First-principles data

Cu2MgSiS4 (I-42m), interstitial H, in the growth that favours it most
functional: r2SCAN with HSE06 band edges
formation energy with Fermi level in mid gap: 1.90 eV

Y4Ni2Pd (I-42d)
functional: r2SCAN
colour CIELAB (L*): 79
colour CIELAB (a*): 3
colour CIELAB (b*): 1
colour CIELAB (C*): 3